DFT results

Task: estimate the r²SCAN+U result for sodium nickel ruthenium oxide (Na3Ni2RuO6) (C2/m).
Answer: m_e* along a 0.95 m_0 and electron mass parallel to the b-axis 0.97 m_0

Q: What does r²SCAN+rVV10 give for potassium cerium neptunium selenide (K3Ce2NpSe6) (C2/m)?
A: The electron effective mass at 3° from the normal to the ab plane is 3.3 m_0, the electron effective mass along a direction 3° from [100] is 4.3 m_0 and the electron mass parallel to the b-axis is 4.3 m_0.

Task: estimate the r²SCAN result for Al1 Ca1 O6 Sc1 Si1 (P21/c).
Answer: m_e* along a 2.4 m_0, electron mass parallel to the b-axis 7.3 m_0 and out-of-plane (⊥ ab) electron effective mass m* 8.3 m_0

Q: What does r²SCAN give for strontium palladium phosphide (SrPd2P3) (P21/c)?
A: The electron mass parallel to the b-axis is 0.41 m_0, the effective electron mass at 7° to the [10−1] direction is 0.69 m_0 and the effective electron mass at 24° to the [101] direction is 0.83 m_0.

Q: What does r²SCAN+rVV10 give for O1 Rb1 S2 U1 (P21/m)?
A: The electron mass parallel to the b-axis is 12 m_0.

Q: What does r²SCAN give for Ag2 As1 Cu1 O4 (P1)?
A: The m_e* at 28° from the (010) plane normal is 0.49 m_0, the electron effective mass along a direction 23° from [100] is 1.2 m_0 and the effective electron mass at 27° to the c direction is 2.6 m_0.

Task: estimate the r²SCAN+rVV10 result for Cr1 Cs1 P2 S4 Se3 (C2).
Answer: electron mass parallel to the b-axis 2.2 m_0, electron effective mass along a direction 3° from [100] 6.7 m_0 and electron effective mass at 3° from the normal to the ab plane 17 m_0

Task: estimate the r²SCAN+rVV10 result for thallium strontium scandium bromide (TlSrScBr6) (P-31c).
Answer: in-plane electron effective mass m*_ab 3.3 m_0 and c-axis electron effective mass 2.5 m_0

Task: estimate the r²SCAN result for Ag1 As1 Ca2 O6 (Cmc21).
Answer: c-axis electron effective mass 0.81 m_0 and m_e* along a 8.2 m_0

Task: estimate the r²SCAN+rVV10 result for ordered BaBr0.5Cl1.5 (P-4m2).
Answer: in-plane electron effective mass m*_ab 0.95 m_0 and c-axis electron effective mass 0.98 m_0

Task: estimate the r²SCAN result for C2 K2 O6 Pb1 (R-3m).
Answer: in-plane electron effective mass m*_ab 0.54 m_0 and c-axis electron effective mass 1.1 m_0

Q: What does r²SCAN give for H1 Na2 Sb1 Zn1 (P21/m)?
A: The effective electron mass at 5° to the c direction is 0.25 m_0, the electron mass parallel to the b-axis is 0.39 m_0 and the electron effective mass at 5° from the normal to the bc plane is 2.4 m_0.

Task: estimate the r²SCAN+rVV10 result for C8H12N12 (P21/c).
Answer: electron mass parallel to the b-axis 5.2 m_0 and c-axis electron effective mass 6.3 m_0

Q: What does r²SCAN give for barium silver scandium sulfide (BaAgScS3) (Pnma)?
A: The electron mass parallel to the b-axis is 0.44 m_0, the m_e* along a is 1.3 m_0 and the c-axis electron effective mass is 6.9 m_0.

Task: estimate the r²SCAN+rVV10 result for gadolinium yttrium bromide (GdYBr3) (C2/m).
Answer: electron mass parallel to the b-axis 0.81 m_0 and c-axis electron effective mass 1.6 m_0

Q: What does r²SCAN+rVV10 give for CrO2Cl2 (P21)?
A: The c-axis electron effective mass is 4.8 m_0, the electron mass parallel to the b-axis is 8.0 m_0 and the effective mass of electrons normal to the (100) plane is 46 m_0.

Q: What does r²SCAN+U give for scandium chromium oxide (ScCr3O9) (Cc)?
A: The electron effective mass along a direction 2° from [100] is 4.4 m_0, the electron mass parallel to the b-axis is 6.9 m_0 and the electron effective mass at 2° from the normal to the ab plane is 25 m_0.

Q: What does r²SCAN+rVV10 give for ordered Mg0.5Zn0.5Te (I-42d)?
A: The in-plane electron effective mass m*_ab is 0.17 m_0 and the c-axis electron effective mass is 0.17 m_0.

Q: What does r²SCAN+rVV10 give for potassium silver protactinium selenide (K2AgPaSe4) (P2/m)?
A: The electron mass parallel to the b-axis is 3.7 m_0.

Task: estimate the r²SCAN result for Sr5Ti2N6 (C2/c).
Answer: electron mass parallel to the b-axis 0.47 m_0, m_e* along a 0.65 m_0 and out-of-plane (⊥ ab) electron effective mass m* 1.0 m_0

Task: estimate the r²SCAN result for Be1 Ca2 Ge2 O7 (P-421m).
Answer: in-plane electron effective mass m*_ab 0.47 m_0 and c-axis electron effective mass 0.49 m_0

Q: What does r²SCAN+U give for Ba2 Ge2 Mn1 O7 (P-421m)?
A: The in-plane electron effective mass m*_ab is 0.42 m_0 and the c-axis electron effective mass is 0.46 m_0.

Q: What does r²SCAN+rVV10 give for AgGaTe2 (silver gallium telluride) (I-42d)?
A: The in-plane electron effective mass m*_ab is 0.097 m_0 and the c-axis electron effective mass is 0.085 m_0.

Task: estimate the r²SCAN+rVV10 result for EuInBr3 (Cmcm).
Answer: m_e* along a 0.39 m_0, electron mass parallel to the b-axis 0.48 m_0 and c-axis electron effective mass 0.58 m_0

Task: estimate the r²SCAN result for Sr2NbN3 (C2/c).
Answer: electron effective mass at 4° from the normal to the bc plane 1.1 m_0, electron mass parallel to the b-axis 4.0 m_0 and effective electron mass at 4° to the c direction 4.2 m_0

Task: estimate the r²SCAN+rVV10 result for inverse perovskite Sr3GeO (Pnma).
Answer: electron mass parallel to the b-axis 0.14 m_0, m_e* along a 0.38 m_0 and c-axis electron effective mass 0.43 m_0

Task: estimate the r²SCAN+rVV10 result for Ca2MgI6 (P-31m).
Answer: in-plane electron effective mass m*_ab 0.51 m_0 and c-axis electron effective mass 3.6 m_0

Task: estimate the r²SCAN+rVV10 result for C12H24CoN18O10 (P-1).
Answer: electron effective mass at 12° from the normal to the ab plane 22 m_0 and electron effective mass along a direction 4° from [100] 24 m_0

Task: estimate the r²SCAN result for B1 Cs2 K1 O3 (C2).
Answer: electron effective mass at 2° from the normal to the bc plane 0.49 m_0, electron mass parallel to the b-axis 0.53 m_0 and effective electron mass at 2° to the c direction 0.59 m_0

Q: What does r²SCAN give for Mg3(AsO4)2 (magnesium orthoarsenate) (I-4)?
A: The in-plane electron effective mass m*_ab is 0.42 m_0 and the c-axis electron effective mass is 0.48 m_0.

Q: What does r²SCAN+rVV10 give for rubidium barium zinc sulfide (Rb2BaZn2S4) (C2/m)?
A: The electron mass parallel to the b-axis is 0.29 m_0, the electron effective mass along a direction 20° from [100] is 0.32 m_0 and the electron effective mass at 20° from the normal to the ab plane is 0.41 m_0.

Q: What does r²SCAN+rVV10 give for CsTl(SH)2 (I4/m)?
A: The in-plane electron effective mass m*_ab is 0.36 m_0 and the c-axis electron effective mass is 0.29 m_0.